Simulation summary

With r²SCAN, we obtain for Hg3ZnS4 (space group Amm2) (at 2 GPa) a cell volume per atom of 23.5 Å^3/atom.

With HSE, we obtain for Bi1 F4 Fr2 H2 Rb1 (space group No. 139) a cell volume per atom of 24.5 Å^3/atom.